DFT results

Compound & Symmetry & Case & Method & Remark & (2+/4+) CTL above the VBM [eV] & (1+/2+) CTL above the VBM [eV] \\
\hline
Wadsley–Roth Nb9O21(PO4) & I-4, no. 82 & C substitutional on O (C(O)), 8g site at (0.05, 0.12, -0.0) & r2SCAN with HSE06 band edges & By its imaginary polar vibration the perfect crystal would distort at 0 K, and these numbers are for the undistorted form & 2.96 & 2.98 \\